Ga₂GeO₅ (Cmcm, #63) / DFT (r2SCAN) / volume of the unit cell 343.7 Å³ / number of formula units Z 4 / volume per atom 10.74 Å³
VPtNi (Imm2, #44) / MACE-MPA-0 (machine-learned potential) / volume of the unit cell 79.26 Å³ / number of atoms in the cell 6
CuAu-I ordered InGaAs₂ (P4̄m2, #115) / DFT (PBE) / volume of the unit cell 106.3 Å³ / number of formula units Z 1
GaAl₅N₅As (Cm, #8) / DFT (r2SCAN) / volume of the unit cell (Z = 2) 290.5 Å³ / volume per atom 12.11 Å³
PbHg5S2Te4 (P3m1) / SG4 / volume of the unit cell (Z = 1) 394.0 Å³
BaCuO2 (P3121) / r2SCAN+U / volume of the unit cell 198.0 Å³ / number of formula units Z 3
La₃YLu₂O₉ (P3m1, #156) / hybrid DFT (HSE06) / volume of the unit cell 220.3 Å³ / number of atoms in the cell 15
TaFeAl₂ (P3m1, #156) / DFT (r2SCAN) / volume of the unit cell 175.1 Å³ / number of formula units Z 3